When YAlO3 (space group R-3c) is calculated with MACE-MPA-0 (machine-learned potential), the cell volume V (hexagonal axes) is 311.3 Å³ and the number of formula units Z is 6.
When monoclinic TiTa2NbO8 (space group C2/m) is calculated with SevenNet-0 (machine-learned potential), the unit cell volume is 284.4 Å³ and the number of formula units Z is 2.